Simulation summary

a learned potential, harmonic, on a structure that the potential relaxed and DFT didn't run on Sn2SbSe2I3 (Cmc2_1, orthorhombic) finished: ω_upper/ω_lower of the lowest phonon gap (MLIP, 1 if none) = 1.15, zero-point energy from a machine-learned potential = 17.5 meV/atom, S_vib (298 K, MLIP) = 393.6 J/(mol K)
PBEsol run on β-cristobalite-type GeO2 (I-42d) finished: lowest optical phonon frequency at Γ (imaginary shown as negative) = 140.3 1/cm, isobaric heat capacity at 300 K = 53.40 J/(mol K), S at 298.15 K = 59.22 J/(mol K); vs lab value: GeO2 (hexagonal, P3121): heat capacity 52.13 J/(mol K) (298 K); GeO2 (phase not stated): standard entropy 39.7 J/(mol K) (298 K)
PET-OMAD-S (machine-learned potential) run on L11 NiCu finished: lowest optical phonon frequency at Γ (imaginary shown as negative) = 133.7 1/cm, αV/3 (300 K) = 12.86 ×10⁻⁶ K⁻¹, CTE perpendicular to c at 300 K = 12.34 ×10⁻⁶ K⁻¹, c-axis coefficient of thermal expansion (CTE) at 300 K = 13.90 ×10⁻⁶ K⁻¹, thermodynamic Grüneisen parameter γth at 300 K = 2.053, isobaric heat capacity at 300 K = 47.26 J/(mol K); vs lab value: Cu0.5Ni0.5 (alloy, Fm-3m): heat capacity 24 J/(mol K) (nominal 50/50 alloy)
PET-OMAD-S (machine-learned potential) run on tantalum phosphide (TaP) (I4_1md, tetragonal), under 8 GPa pressure finished: lowest optical phonon frequency at Γ (imaginary shown as negative) = 142.4 1/cm, αV/3 (300 K) = 5.340 ×10⁻⁶ K⁻¹, thermodynamic Grüneisen parameter γth at 300 K = 1.577, isobaric heat capacity at 300 K = 42.96 J/(mol K), S at 298.15 K = 47.68 J/(mol K)